- ordered Hf0.5Ti0.5C (R-3m): r2SCAN meta-GGA cell volume V (hexagonal axes, 12 atoms) 136.0 Å³
- SrGeTe2 (R-3m): r2SCAN meta-GGA cell volume V (hexagonal axes) 388.7 Å³, number of atoms in the cell 12
- ordered Mg0.5Cd0.5ZrNi2In (Amm2): r2SCAN meta-GGA cell volume V (20 atoms) 337.2 Å³, volume per atom 16.86 Å³
- LiMgAlH6 (P321): r2SCAN meta-GGA cell volume V (27 atoms) 237.9 Å³, volume per atom 8.810 Å³
- La2Pd2Sn (P4/mbm): DFT (PBEsol) cell volume V 238.1 Å³, number of formula units Z 2
- Sc2CuSb (I4/mmm): r2SCAN meta-GGA cell volume V 155.5 Å³, number of atoms in the cell 8
- Ca3ZrZn4 (P4/mmm): r2SCAN meta-GGA cell volume V (Z = 1) 179.6 Å³
- AlBNAs (R3m): DFT (PBEsol) cell volume V (hexagonal axes, Z = 3) 148.6 Å³
- YScAu2Si2 (P3m1): rSCAN cell volume V (Z = 1) 114.1 Å³
- ordered Cs0.5Li0.5GaS2 (I-4): GAM cell volume V (16 atoms) 426.0 Å³
- Zr3MnO (Pm-3m): AM05 cell volume V (5 atoms) 84.05 Å³, volume per atom 16.81 Å³
- C16H22O8 (P-1): HSE06+D3(BJ) (remark: doubtful: the cell isn't fully relaxed) cell volume V (46 atoms) 428.6 Å³
- TiNiZn5 (P4/mmm): SevenNet-l3i5 (machine-learned potential) cell volume V (Z = 1) 107.2 Å³, volume per atom 15.31 Å³
- FePt2 (Immm): HSE06 hybrid DFT (remark: doubtful: it relaxed to a cell whose proportions differ from the given one's by over 8%) cell volume V (Z = 2) 87.84 Å³
- Ac4Rh3 (I-43d): r2SCAN meta-GGA cell volume V 809.8 Å³, number of formula units Z 4, volume per atom 28.92 Å³
- MgIr2ZnGa2 (P-3m1): DFT (PBEsol) cell volume V 85.91 Å³, number of formula units Z 1